ZrRu(110) [Pm-3m]/YF3(111) [Pnma]
functional: r2SCAN+rVV10
remark: this method failed a lab check: work of separation
interface separation energy: 1.29 J/m^2

Hf(10-11) [P63/mmc]/Ca3WO6(10-1) [P21/c]
functional: r2SCAN+rVV10
remark: this method failed a lab check: work of separation
interface separation energy: 2.74 J/m^2

Ni2Si(001) [Pnma]/WN(0001) [P-6m2]
functional: r2SCAN+rVV10
interface separation energy: 5.53 J/m^2
d_min (film–substrate): 2.43 Å
V_CPD: -0.658 eV

Sr3SiO5(110) [P4/ncc]/Rb2Se(111) [Fm-3m]
functional: r2SCAN+rVV10
interface separation energy: 0.94 J/m^2
d_min (film–substrate): 2.66 Å
interface dipole: -0.40 eV

LaBr3(11-20) [P63/m]/Ca4As2O(001) [I4/mmm]
functional: r2SCAN+rVV10
interface separation energy: 0.25 J/m^2
d_min (film–substrate): 3.11 Å
interface dipole: 0.38 eV

I-4 Cu2ZnGeTe4(001) on F-43m AlP(100)
functional: r2SCAN+rVV10
interface separation energy: 1.24 J/m^2
d_min (film–substrate): 2.22 Å

TiO2-terminated BaTiO3(001)–Nb(110) interface
functional: r2SCAN+rVV10
remark: this method failed a lab check: a work of adhesion's change between two substrates
work of interfacial separation per unit area: 3.13 J/m^2
work of adhesion W_ad (at most 2γ_metal): 3.13 J/m^2
Young's contact angle: 75 degrees

Pt5Se4(001) [P21/c]/ZrGeO4(001) [I41/a]
functional: r2SCAN+rVV10
remark: this method failed a lab check: work of separation
interface separation energy: 0.47 J/m^2

Fd-3m Gd2Ti2O7(100) on I222 Ag2BaSnS4(001)
functional: r2SCAN+rVV10
interface separation energy: 0.90 J/m^2
d_min (film–substrate): 2.52 Å
interface dipole: -0.40 eV

InP(110) [F-43m]/Sb2Se3(100) [Pnma]
functional: r2SCAN+rVV10
interface separation energy: 0.36 J/m^2
d_min (film–substrate): 2.84 Å
interface dipole: 0.75 eV

Li2S(110) [Fm-3m]/K3P(10-10) [P63/mmc]
functional: r2SCAN+rVV10
interface separation energy: 0.376 J/m^2
d_min (film–substrate): 2.26 Å
interface dipole: 0.451 eV

Pmmn CuTe(001) on Pm-3m RbHgF3(100)
functional: r2SCAN+rVV10
remark: this method failed a lab check: work of separation
interface separation energy: 0.47 J/m^2